DFT results

Compound & Space group & Case & Theory & Relative change in the (110) interplanar spacing [%] \\
\hline
tetragonal ordered Sc$_{0.5}$Al$_{0.5}$N & P$\bar{4}$m2 & -1% biaxial strain in the (110) plane & DFT (r2SCAN) & 1.310 \\
tetragonal ordered W$_{0.75}$Mo$_{0.25}$O$_{3}$ & I4mm & -2% biaxial strain in the (110) plane & hybrid DFT (HSE06) & 1.615 \\